Simulation summary

Task: estimate the r2SCAN+DMFT at 600 K with a fixed double counting result for Y2MoFe3 (R-3m, no. 166) (double counting: fixed, bands: r2scan, kelvin: 600).
Answer: magnetic-ion character at the poorer band edge in DMFT, set to 0 if gapless or if a wide band determines the gap 0.00 %

Q: What does r2SCAN+rVV10 give for niobium monofluoride (C2/m, no. 12)?
A: The volume per atom is 13.8 Å³ per atom.

Q: What does PBE0 give for N substituting for O (N_O) in zircon-type ZrSiO4 (remark: the host may rearrange around N_O(+4))?
A: The (4+/2+) level relative to the valence band maximum is 1.46 eV.

Q: What does r²SCAN give for Y5PtS4 (I4/mmm, no. 139)?
A: The width of the hyperbolic frequency range is 0.00 eV and the average interband dielectric loss factor ε″ over the 800–2500 nm band is 24.

Task: estimate the r2SCAN with HSE06 band edges result for Cu vacancy in Cu3In2GaSe6 (C2) (site 2a at 0 0 0, in the growth that favours it most).
Answer: formation energy with the Fermi level at midgap -0.01 eV

Task: estimate the r²SCAN result for magnesium zirconium trioxide (R-3, no. 148) (remark: without LO-TO splitting).
Answer: maximum zone-center phonon frequency (no LO-TO splitting) 662 cm-1

Q: What does r2SCAN+rVV10 shifted to the HSE06 gap give for C13H18BrNO (P21, no. 4)?
A: The refractive index for 589 nm light polarised parallel to the b-axis is 1.66, the n(589 nm) at 34° from the a axis is 1.70 and the principal index of refraction at λ = 589 nm with vibration direction 41° from c is 1.80.

Q: What does SOGGA11 give for FePt5 (Cmmm, no. 65)?
A: The ΔE_f is -0.19 eV per atom.